First-principles data

Al0.1875Ga0.8125As0.5625Sb0.4375/In0.0625Ga0.9375P0.5Sb0.5 on GaAs(001) | HSE06 with spin–orbit coupling | valence-band edge of Al0.1875Ga0.8125As0.5625Sb0.4375 above that of In0.0625Ga0.9375P0.5Sb0.5: 0.076 eV | theoretical band gap of Al0.1875Ga0.8125As0.5625Sb0.4375: 1.090 eV | theoretical band gap of In0.0625Ga0.9375P0.5Sb0.5: 1.220 eV
melt-quenched amorphous Si0.69N0.11H0.2 (density 2.355 g/cm³) | r2SCAN+rVV10 (remark: a learned potential made the glass) | elastic modulus (E): 113.796 GPa | average coordination number: 3.864 | mean bond length: 2.205 Å | formation energy E_f: 0.010 eV per atom | pressure P: 3.523 GPa